Simulation summary

| formula | space group | method | result |
|---|---|---|---|
| CoLiC4O4 | I-4m2, no. 119 | HSE06 hybrid DFT | volume of the conventional unit cell 275.3 Å³; number of formula units Z 2 |
| TaIr2WO8 | Cmm2 | DFT-LDA | cell volume V 263.9 Å³; number of formula units Z 2 |